At the DFT-r2SCAN level, Sc4AgGaAl2 (0001) in R-3m (Ag-terminated, with Sc beneath) shows a work function φ of 3.7 eV. At the DFT-r2SCAN level, HfCuSi2 (001) in P4/nmm (terminated by 2 Cu, with Si beneath) shows a work function φ of 4.7 eV. According to DFT-PBEsol, the (100) surface of SrRu2Ge2 in I4/mmm (4.3 Å film) has a work function φ of 4.0 eV. At the DFT-r2SCAN level, the (11-20) surface of BaAg2 in P6/mmm (14.4 Å film) shows a work function φ of 2.9 eV. According to DFT-r2SCAN, MoRu7 (11-20) in P-6m2 (film thickness 6.8 Å) has a work function φ of 4.4 eV. At the DFT-r2SCAN level, Sc5Te2 (110) in Cmcm (Te-terminated, with Sc, Sc and Te beneath) shows a work function φ of 3.4 eV. According to DFT-r2SCAN, Fe2P-type Pt2Ge (11-21) in P-62m (Ge-terminated, with Pt beneath) has a work function φ of 5.1 eV. According to DFT-r2SCAN, GdNiC2 (100) in Amm2 has a work function φ of 2.9 eV. At the DFT-r2SCAN level, the (0001) surface of Sc5Ge3 in P63/mcm shows a work function φ of 2.6 eV. At the DFT-r2SCAN level, half-Heusler MgPtSb (110) shows a work function φ of 4.4 eV. At the r2SCAN+D3(BJ)-ATM level, Sr2Cu3Al6 (10-10) in P-62m (film thickness 13.4 Å) shows a work function φ of 3.0 eV. According to DFT-HSE06, the (100) surface of ZrNbSb in Pnma (14.7 Å film) has a work function φ of 2.9 eV. At the DFT-r2SCAN level, Ca2Pt2Ga (001) in C2/c (Ca-terminated, with 2 Pt beneath) shows a work function φ of 2.5 eV. At the DFT (LDA) level, the (10-10) surface of HfIrGe in P63mc (11.0 Å film) (remark: doubtful: the cells may differ in a second way, such as a distortion that only some of them made, so their differences needn't come from the stated change) shows a work function φ of 5.0 eV. According to DFT-r2SCAN, CoNi2B (111) in Pnma has a work function φ of 4.7 eV. At the DFT-r2SCAN level, the (10-11) surface of PtPb in P63/mmc (ending in half a plane of Pt over Pb) shows a work function φ of 4.4 eV. According to DFT-r2SCAN, the (10-1) surface of MgFe2As2 in P2/c has a work function φ of 4.0 eV. According to DFT-r2SCAN, the (11-26) surface of CoTi3S6 in R-3 has a work function φ of 5.0 eV. According to DFT-r2SCAN, ScZr2Ru3 (001) in P4/mmm (Sc-terminated, with Ru beneath) has a work function φ of 3.0 eV. At the DFT-r2SCAN level, MnP-type PdGe (101) (Ge-terminated, with Ge and 2 Pd beneath) shows a work function φ of 4.8 eV. At the DFT-r2SCAN level, Cu3In (021) in Pmmn shows a work function φ of 4.5 eV. At the WC level, AuAg4 (110) in I4/m (film thickness 13.6 Å) shows a work function φ of 4.2 eV. According to DFT-r2SCAN, Ti3Te (101) in I-4 (Ti-terminated, with Ti and Ti beneath) has a work function φ of 3.4 eV. At the DFT-PBEsol level, the (100) surface of Zr6PtPd in I4/mmm (4.7 Å film) shows a work function φ of 3.9 eV.